We ran OFR2 on Rh₂ZnAl (space group Fm-3m) and found that its cell volume is 210.0 Å³, its number of atoms in the cell is 16 and its volume per atom is 13.13 Å³. We ran DFT (r2SCAN) on Ta7Co (space group Pm-3) and found that its cell volume (8 atoms) is 138.6 Å³. We ran rev-vdW-DF2 on Rb₂CuVS₄ (space group Fddd) and found that its cell volume is 1666 Å³ and its number of atoms in the cell is 64. We ran DFT (r2SCAN) on GaB₄As₃PSb (space group P1) and found that its cell volume is 156.4 Å³ and its number of atoms in the cell is 10. When YFeAsO₆ (space group P-1) is calculated with r2SCAN+U+rVV10, the cell volume (Z = 2) is 207.2 Å³ and the volume per atom is 11.51 Å³. We ran r2SCAN0 on CeOs₄P₁₂ (space group Im-3) and found that its cell volume (Z = 2) is 520.2 Å³. We ran DFT-PBEsol on Fe2P-type Pt₂Ge and found that its cell volume is 136.9 Å³ and its number of atoms in the cell is 9. We ran DFT (r2SCAN) on CoSi (space group Pnma) and found that its cell volume (Z = 4) is 90.77 Å³. We ran PBEsol+D3(BJ) on GeO₂ (space group I-4m2) and found that its cell volume is 397.2 Å³ and its number of atoms in the cell is 24. When h-WO₃ (space group P6/mmm) is calculated with DFT-PBEsol, the cell volume (Z = 3) is 180.8 Å³. We ran DFT (r2SCAN) on LiAg₂VS₄ (space group P-42m) and found that its cell volume (8 atoms) is 175.7 Å³. When Ba₅CuZn₄ (space group P4/mmm) is calculated with GAM, the cell volume (Z = 1) is 369.0 Å³ and the volume per atom is 36.90 Å³. We ran DFT (LDA) on Ga₄BiSb₃ (space group P-43m) and found that its cell volume (Z = 1) is 226.8 Å³ and its volume per atom is 28.35 Å³. When LaO₂ (space group Immm) is calculated with DFT (r2SCAN), the cell volume is 197.4 Å³, the number of formula units Z is 4 and the volume per atom is 16.45 Å³. When KLa₂CuS₄ (space group Cmcm) is calculated with DFT (r2SCAN), the cell volume (Z = 4) is 825.9 Å³ and the volume per atom is 25.81 Å³. We ran mBEEF on In₂Al₂P₃As (space group R3m) and found that its cell volume (hexagonal axes) is 565.4 Å³ and its number of formula units Z is 3. When Pb₃Hg₂SeTe₄ (space group R-3m) is calculated with MACE-MPA-0 (machine-learned potential), the cell volume (hexagonal axes) is 950.6 Å³ and the number of atoms in the cell is 30. We ran DFT-PBEsol on Pb₃CdSe₄ (space group R-3m) and found that its cell volume (hexagonal axes) is 642.2 Å³ and its number of atoms in the cell is 24. We ran GFN1-xTB (tight binding) on rock-salt InN (space group Fm-3m) and found that its cell volume is 114.4 Å³, its number of atoms in the cell is 8 and its volume per atom is 14.30 Å³. We ran DFT-PBEsol on TiSe (space group Pm-3m) and found that its cell volume (Z = 1) is 31.45 Å³ and its volume per atom is 15.73 Å³. When LuCu₄Al₈ (space group I4/mmm) is calculated with PET-MAD-S 1.6 (machine-learned potential), the cell volume (Z = 2) is 382.2 Å³ and the volume per atom is 14.70 Å³. We ran r2SCAN+rVV10 on Cs₄VTe₄ (space group P4₂/nmc) and found that its cell volume is 868.7 Å³ and its number of atoms in the cell is 18. When Cu₂PdO₃ (space group Cccm) is calculated with r2SCAN+U, the cell volume is 271.9 Å³ and the number of atoms in the cell is 24. When GdFe(NH2)6 (space group R-3) is calculated with r2SCAN+rVV10, the cell volume (hexagonal axes) is 480.6 Å³ and the number of atoms in the cell is 60. We ran DFT (r2SCAN) on Ca₂Pd₂Au (space group Immm) and found that its cell volume is 215.5 Å³ and its number of atoms in the cell is 10. We ran PET-OMAD-S (machine-learned potential) on V5Ag (space group Cmmm) and found that its cell volume is 162.5 Å³ and its number of formula units Z is 2. When LiInB₂C₂ (space group Imm2) is calculated with DFT-PBEsol, the cell volume is 279.6 Å³, the number of atoms in the cell is 24 and the volume per atom is 11.65 Å³. We ran DFT (r2SCAN) on YBi₂TcO₈ (space group C2/m) and found that its cell volume is 706.6 Å³, its number of formula units Z is 4 and its volume per atom is 14.72 Å³. When Ba₄Al₂TaNbO₁₂ (space group I4/mmm) is calculated with DFT-PBE, the cell volume is 525.7 Å³, the number of formula units Z is 2 and the volume per atom is 13.14 Å³. We ran DFT (LDA) on chalcopyrite AgGaS₂ (space group I-42d) and found that its cell volume (Z = 4) is 330.3 Å³. We ran PET-OMat-S (machine-learned potential) on FeZn₂Al₆ (space group P-62m) and found that its cell volume (Z = 1) is 136.2 Å³ and its volume per atom is 15.13 Å³. When TaRhPdAg (space group Pmmm) is calculated with DFT (r2SCAN), the cell volume (Z = 1) is 62.26 Å³ and the volume per atom is 15.56 Å³.